First-principles data

r²SCAN+rVV10 run on TiBr2Cl in P-1 finished: max. atomic moment = 0.79 Bohr magnetons, saturation magnetization = 0.00 T, energy gain of the FM state over the most stable alternative spin configuration = -5 meV per magnetic atom
r2SCAN run on Mo2CoB2 in P4/mbm finished: max. atomic moment = 1.20 Bohr magnetons, saturation magnetization = 0.29 T, modulus of the electron spin polarization P(E_F) = 12 %, energy gain of the FM state over the most stable alternative spin configuration = 1 meV per magnetic atom
r2SCAN run on KLaNbMoO6 in C2/c finished: max. atomic moment = 1.36 Bohr magnetons, saturation magnetization = 0.00 T
r2SCAN run on GdZnIn in P63mc finished: max. atomic moment = 7.18 Bohr magnetons, saturation magnetization = 0.00 T, modulus of the electron spin polarization P(E_F) = 0.0 %, energy gain of the FM state over the most stable alternative spin configuration = -21 meV per magnetic atom
r2SCAN run on MnFeCo in Pnma finished: max. atomic moment = 3.50 Bohr magnetons, saturation magnetization = 2.58 T, modulus of the electron spin polarization P(E_F) = 59 %, energy gain of the FM state over the most stable alternative spin configuration = 15 meV per magnetic atom
r2SCAN run on Lu2Co7 in R-3m finished: max. atomic moment = 1.87 Bohr magnetons, saturation magnetization = 0.99 T, modulus of the electron spin polarization P(E_F) = 67 %, energy gain of the FM state over the most stable alternative spin configuration = 72 meV per magnetic atom
r²SCAN+rVV10 run on Ba4Fe2Te4Br5 in I4/m finished: max. atomic moment = 3.24 Bohr magnetons, saturation magnetization = 0.00 T, energy gain of the FM state over the most stable alternative spin configuration = -165 meV per magnetic atom
r2SCAN run on Li2SrEuP2 in P-3m1 finished: max. atomic moment = 6.86 Bohr magnetons, saturation magnetization = 0.63 T, modulus of the electron spin polarization P(E_F) = 100 %, energy gain of the FM state over the most stable alternative spin configuration = 2 meV per magnetic atom
PBE run on BaMnCrF7 in Imma finished: max. atomic moment = 3.84 Bohr magnetons, saturation magnetization = 0.54 T, modulus of the electron spin polarization P(E_F) = 100 %, energy gain of the FM state over the most stable alternative spin configuration = 12.3 meV per magnetic atom
r²SCAN+rVV10 run on K2AgF6 in I4/mmm finished: max. atomic moment = 0.37 Bohr magnetons, saturation magnetization = 0.00 T, energy gain of the FM state over the most stable alternative spin configuration = -3 meV per magnetic atom
r²SCAN+rVV10 run on LiIrPtZn in I4/mmm (remark: the magnetic order is undecided) finished: max. atomic moment = 0.31 Bohr magnetons, saturation magnetization = 0.07 T, modulus of the electron spin polarization P(E_F) = 16 %, energy gain of the FM state over the most stable alternative spin configuration = 0.9 meV per magnetic atom
PBE run on Ni3Sn-type UPt3 finished: max. atomic moment = 1.42 Bohr magnetons, saturation magnetization = 0.25 T, modulus of the electron spin polarization P(E_F) = 71 %, energy gain of the FM state over the most stable alternative spin configuration = 13 meV per magnetic atom [measured: ordered moment 0.02 μB (single crystal, for U, approximate, neutron diffraction)]
r²SCAN+rVV10 run on EuSnS2 in Pmc21 (remark: the magnetic order is undecided) finished: max. atomic moment = 6.79 Bohr magnetons, saturation magnetization = 0.00 T, modulus of the electron spin polarization P(E_F) = 0.0 %, energy gain of the FM state over the most stable alternative spin configuration = -2 meV per magnetic atom
r2SCAN run on TiNb in P21/m finished: max. atomic moment = 0.39 Bohr magnetons, saturation magnetization = 0.00 T, modulus of the electron spin polarization P(E_F) = 4 %
r²SCAN+U run on CoSi(BO3)2 in R-3 (remark: the magnetic order is undecided) finished: max. atomic moment = 2.66 Bohr magnetons, saturation magnetization = 0.42 T, energy gain of the FM state over the most stable alternative spin configuration = 0.1 meV per magnetic atom
r2SCAN run on MgMn2GeN in P4/mmm finished: max. atomic moment = 3.44 Bohr magnetons, saturation magnetization = 0.00 T, modulus of the electron spin polarization P(E_F) = 0.0 %, energy gain of the FM state over the most stable alternative spin configuration = -146 meV per magnetic atom
r²SCAN+U run on Be2NiFeO4 in P-3m1 (remark: the magnetic order is undecided) finished: max. atomic moment = 3.97 Bohr magnetons, saturation magnetization = 0.98 T, modulus of the electron spin polarization P(E_F) = 100 %, energy gain of the FM state over the most stable alternative spin configuration = 0.0 meV per magnetic atom
r²SCAN+rVV10 run on Mn3Br2Cl5 in P-1 finished: max. atomic moment = 4.33 Bohr magnetons, saturation magnetization = 0.00 T, energy gain of the FM state over the most stable alternative spin configuration = -4 meV per magnetic atom
r2SCAN run on CoPdGe2 in Pmc2_1 finished: max. atomic moment = 0.66 Bohr magnetons, saturation magnetization = 0.00 T, modulus of the electron spin polarization P(E_F) = 0.0 %, energy gain of the FM state over the most stable alternative spin configuration = -9 meV per magnetic atom
r2SCAN run on KFe2S3 in Cmcm finished: max. atomic moment = 3.54 Bohr magnetons, saturation magnetization = 0.70 T
r2SCAN run on NiFe2VO6 in Pc finished: max. atomic moment = 3.74 Bohr magnetons, saturation magnetization = 0.00 T, energy gain of the FM state over the most stable alternative spin configuration = -170 meV per magnetic atom
r2SCAN run on Ni3Fe2O6 in C2/m finished: max. atomic moment = 3.84 Bohr magnetons, saturation magnetization = 0.43 T, energy gain of the FM state over the most stable alternative spin configuration = -158 meV per magnetic atom
PBE run on Ti3V2Ir2Si in P-4m2 finished: max. atomic moment = 1.51 Bohr magnetons, saturation magnetization = 0.39 T, modulus of the electron spin polarization P(E_F) = 79 %, energy gain of the FM state over the most stable alternative spin configuration = 47 meV per magnetic atom
r2SCAN run on Mn3Cu3GeP2 in P-62m finished: max. atomic moment = 3.88 Bohr magnetons, saturation magnetization = 0.00 T, modulus of the electron spin polarization P(E_F) = 0.0 %, energy gain of the FM state over the most stable alternative spin configuration = -179.5 meV per magnetic atom